DFT results

At the r²SCAN+rVV10 level, CaRuF₆ (C2/m, #12) shows a unit cell volume (Z = 2) of 210.2 Å³. According to PET-MAD-S 1.6 (machine-learned potential), InGaAl₂Sb₄ (P3m1, #156) has a cell volume V of 245.5 Å³ and a number of formula units Z of 1.